Simulation summary

With HSE06 + SOC, we obtain for electron transport in monoclinic CaF5Rh in C2/c, monoclinic a highest power factor over relaxation time (300 K) of 26 ×10¹⁰ W/(m K² s), a highest power factor over relaxation time (600 K) of 45 ×10¹⁰ W/(m K² s) and a highest power factor over relaxation time (900 K) of 57 ×10¹⁰ W/(m K² s).